Calculated properties

Compound; Symmetry; Case; Functional; Result
Ca2PdZn2; C2/c, #15; -; r2SCAN meta-GGA; "ε′(633 nm) -12; imaginary permittivity ε″ at 633 nm 9.1"
(100) Ca8Ga2Al surface; C2/m, #12; terminated by half a plane of Ca, with Ca and Ga beneath; r2SCAN meta-GGA; vacuum work function 2.72 eV
Au3Pt; I4/mmm; -; r2SCAN meta-GGA; volume 16.9 Å³ per atom
Gd7AlV8O32; Fmm2, #42; -; HSE06 hybrid DFT; enthalpy of formation -3.01 eV per atom